DFT results

r2SCAN+rVV10 predicts that Ag2InGaTe4 [I-42m] has a number of 4d electrons per silver atom in filled states of 9.9, an occupied Ag 4d band center relative to the valence band maximum of -4.06 eV, a number of 5s electrons per indium atom in filled states of 1.1, an occupied In 5s band center relative to the valence band maximum of -6.31 eV, a number of 5p electrons per indium atom in filled states of 1.7 and a number of 4s electrons per gallium atom in filled states of 1.2. r2SCAN predicts that hexagonal As1 Bi2 Hf6 [P-62m] (in the Hf6Sb2As lattice) has an average nearest-neighbour interatomic distance of 2.776 angstrom and an average distance from the Bi site to its 9 nearest neighbors of 2.989 angstrom. r2SCAN gives perovskite-type SmRh3B an ε1 at 633 nm of 14 and an ε2 at 633 nm of 28. r2SCAN gives tetragonal Ag1 Au1 Pd2 [P4/mmm] a DOS at the Fermi level of 0.48 per eV per atom. r2SCAN gives monoclinic Co1 Nb2 Zr1 [P21/m] a plasma energy ħω_p of 3.58 eV, a root-mean-square Fermi velocity of 2.96 ×10⁵ m/s, a figure of merit ρ0λ of 12.2 ×10⁻¹⁶ Ω m², a lowest plasma frequency ωp of 2.64 eV, a maximum plasma frequency of 4.91 eV and a resistivity × MFP along the best axis of 6.88 ×10⁻¹⁶ Ω m². r2SCAN predicts that hexagonal C1 Ga1 Ta1 Ti1 [P63mc] has a L* of 74, a CIELAB a* of 4, a b* coordinate in CIELAB colour space of -2 and a chroma C* of 4. r2SCAN+rVV10 predicts that Tl(0001) on Nb2O5(100) (B-type pentoxide structure) (remark: this method failed a lab check: a work of adhesion's change between two substrates) has a work of separation of 0.52 J/m^2, a work of adhesion (capped at twice the metal surface energy) of 0.52 J/m^2 and a Young–Dupré contact angle of 83 degrees. r2SCAN+rVV10 shifted to the HSE06 gap gives cubic Ag1 Bi5 Se8 [F-43m] an absorption coefficient at 589 nm from direct transitions of 9.8 per μm and a theoretical maximum power conversion efficiency of a 0.5 μm thick solar cell from direct absorption of 23.4 %. r2SCAN+U and HSE06 predicts that orthorhombic Fe1 Gd3 O6 [Cmc21] has an ε∞ of 4.08, a phonon contribution to the static permittivity of 10.8, a refractive index (RI) of 2.02, a birefringence magnitude of 0.047, a reflectance R (hν < Eg) of 0.114 and an electronic dipole polarizability of 16.8 Å³ per formula unit. r2SCAN+rVV10 gives cubic Cl15 Mn1 Zr6 [Im-3m] a μ_0M_s of 0.044 T and a Fermi-level spin polarization of -100 %. r2SCAN gives monoclinic Ce1 La1 N4 Th2 [P2/m] a DOS at the Fermi level (SOC included) of 0.41 per eV per atom. r2SCAN gives monoclinic tantalum diarsenide [C2/m] a B/G ratio of 1.36, a longitudinal sound velocity of 5.30 km s⁻¹, a transverse sound velocity of 3.23 km s⁻¹, a Debye-averaged speed of sound of 3.57 km s⁻¹, a TD of 405 K and an amorphous limit of the lattice thermal conductivity of 0.95 W/mK.